DFT results

At the r²SCAN level, monoclinic SrCaTi2Ge2O10 in P2_1 shows a distance to the convex hull of 0.0 meV per atom, a cohesive energy Ec of 5.95 eV per atom and a mass density of 4.41 g/cm³. At the r2SCAN+rVV10 level, monoclinic Ca2MgSb2 in P2_1/c shows a distance to the convex hull of 27 meV per atom, a cohesive energy Ec of 3.40 eV per atom, a mass density of 3.88 g/cm³ and a formation energy with SOC of -1.037 eV per atom. According to r2SCAN+U, La4Co3RuO12 in P-1 has a distance to the convex hull of 0.0 meV per atom and a mass density of 7.01 g/cm³. At the r2SCAN+rVV10 level, triclinic TaHI6 in P-1 shows a distance to the convex hull of 26 meV per atom, a cohesive energy Ec of 2.79 eV per atom, a mass density of 5.57 g/cm³ and a formation energy with SOC of -0.361 eV per atom. According to r2SCAN+rVV10, monoclinic K2BiScSe4 in P2/m has a distance to the convex hull of 11 meV per atom, a cohesive energy Ec of 3.82 eV per atom, a mass density of 4.82 g/cm³ and a formation energy with SOC of -1.358 eV per atom. At the r2SCAN+rVV10 level, triclinic BiSe2Br4 in P-1 shows a distance to the convex hull of 7 meV per atom, a cohesive energy Ec of 2.47 eV per atom, a mass density of 4.87 g/cm³ and a formation energy with SOC of -0.433 eV per atom. According to r2SCAN+U, elpasolite-type (NH4)2NaFeF6 has a distance to the convex hull of 5 meV per atom and a mass density of 2.45 g/cm³. At the r²SCAN level, CsBiO2 in C2/c shows a distance to the convex hull of 0.0 meV per atom, a cohesive energy Ec of 3.62 eV per atom, a mass density of 6.32 g/cm³ and a formation energy with SOC of -1.366 eV per atom. At the r²SCAN level, monoclinic Ca2YbRuO6 in P2_1/c shows a distance to the convex hull of 0.0 meV per atom, a cohesive energy Ec of 5.59 eV per atom, a mass density of 6.00 g/cm³ and a formation energy with SOC of -2.654 eV per atom. At the r²SCAN level, rhombohedral Na3MnIn3S8 in R-3m shows a distance to the convex hull of 35 meV per atom, a cohesive energy Ec of 3.49 eV per atom and a mass density of 3.71 g/cm³. At the r²SCAN level, Hf2Pt2SnGe in Pm shows a distance to the convex hull of 15 meV per atom, a cohesive energy Ec of 6.27 eV per atom, a mass density of 12.8 g/cm³ and a formation energy with SOC of -1.065 eV per atom. According to r²SCAN, cubic K2HoPuO6 in Fm-3m (remark: 4f levels left out) has a distance to the convex hull of 0.0 meV per atom, a mass density of 6.40 g/cm³ and a net moment of the non-4f electrons of 0.00 μB per formula unit. At the r²SCAN level, YBi2O4I in P4/mmm shows a distance to the convex hull of 0.0 meV per atom, a cohesive energy Ec of 4.76 eV per atom, a mass density of 7.83 g/cm³ and a formation energy with SOC of -1.980 eV per atom. At the r²SCAN level, monoclinic Ca3Cu2Si4O14 in C2/c shows a distance to the convex hull of 49 meV per atom, a cohesive energy Ec of 5.77 eV per atom and a mass density of 3.59 g/cm³. At the r²SCAN level, SrIrSbO6 in P-31c shows a distance to the convex hull of 34 meV per atom, a cohesive energy Ec of 4.88 eV per atom, a mass density of 6.40 g/cm³ and a formation energy with SOC of -1.717 eV per atom. According to r²SCAN, monoclinic BaNp4O12 in C2/m has a distance to the convex hull of 105 meV per atom, a cohesive energy Ec of 6.28 eV per atom, a mass density of 7.11 g/cm³ and a formation energy with SOC of -3.186 eV per atom. At the r²SCAN level, Na14Cd2O9 in P-3 shows a distance to the convex hull of 2 meV per atom, a cohesive energy Ec of 3.08 eV per atom and a mass density of 3.12 g/cm³. According to r²SCAN, orthorhombic VIrP in Pnma has a distance to the convex hull of 0.0 meV per atom, a cohesive energy Ec of 5.87 eV per atom, a mass density of 11.23 g/cm³ and a formation energy with SOC of -0.798 eV per atom. At the r²SCAN level, triclinic Ca6Al3Si8N18 in P1 shows a distance to the convex hull of 87 meV per atom, a cohesive energy Ec of 5.57 eV per atom and a mass density of 3.20 g/cm³. At the r²SCAN level, RbNpVO6 in C2 shows a distance to the convex hull of 5 meV per atom, a cohesive energy Ec of 5.72 eV per atom, a mass density of 4.62 g/cm³ and a formation energy with SOC of -2.752 eV per atom. According to r²SCAN, monoclinic BaCa2F8 in C2/m has a distance to the convex hull of 87 meV per atom, a cohesive energy Ec of 4.58 eV per atom and a mass density of 3.79 g/cm³. According to r2SCAN+rVV10, C5H7FO4 in P21/c has a distance to the convex hull of 251 meV per atom, a cohesive energy Ec of 4.60 eV per atom and a mass density of 1.73 g/cm³. At the r2SCAN+rVV10 level, monoclinic C24H28O11S2 in C2 shows a distance to the convex hull of 218 meV per atom, a cohesive energy Ec of 4.78 eV per atom and a mass density of 1.48 g/cm³. At the r²SCAN level, orthorhombic RbNp2F11 in Ibam shows a distance to the convex hull of 3 meV per atom, a cohesive energy Ec of 4.93 eV per atom, a mass density of 4.35 g/cm³ and a formation energy with SOC of -3.586 eV per atom.